{"compound": "BaSrZn4", "space_group": "Imm2", "method": "PET-OMat-S (machine-learned potential)", "remark": "doubtful: it relaxed to a cell whose proportions differ from the given one's by over 8%", "compression modulus [GPa]": 25}
{"compound": "Mn2VF6", "space_group": "P-31m", "method": "r2SCAN+U", "compression modulus [GPa]": 89}
{"compound": "MnTeO4", "space_group": "P2/c", "method": "r2SCAN+U", "compression modulus [GPa]": 140}
{"compound": "Ag2Ga2TeSe3", "space_group": "P1", "method": "PET-OMat-S (machine-learned potential)", "compression modulus [GPa]": 28}
{"compound": "SrMg2CrN4", "space_group": "Pmn2_1", "method": "r2SCAN", "compression modulus [GPa]": 111}
{"compound": "AgPdF4", "space_group": "C2/m", "method": "r2SCAN", "compression modulus [GPa]": 69}
{"compound": "Sn3TeSe3", "space_group": "P2_1/m", "method": "r2SCAN+rVV10", "compression modulus [GPa]": 32}
{"compound": "Li2Co(PO4)F", "space_group": "Pnma", "method": "r2SCAN+U", "compression modulus [GPa]": 96}